{"formula": "GeSSc2", "sg": "R-3m", "xc": "r²SCAN", "mean atoms-in-molecules (AIM) charge on Sc [e]": 1.63, "mean atoms-in-molecules (AIM) charge on Ge [e]": -1.78, "mean atoms-in-molecules (AIM) charge on S [e]": -1.48}
{"formula": "Pd3Pt", "sg": "P-6m2", "xc": "r²SCAN", "V/N [Å3/atom]": 15}
{"formula": "α-N4Si3", "sg": "P31c", "case": "Cr_Si, 6c site at fractional coordinates (0.08, 0.51, 0), growth optimized for forming this defect", "xc": "r2SCAN with HSE06 band edges", "formation energy (charge -4, Fermi level at VBM) [eV]": 22.79}
{"formula": "Ba3P6O6N8", "sg": "P-3", "xc": "r²SCAN", "heat of formation [eV atom⁻¹]": -1.8}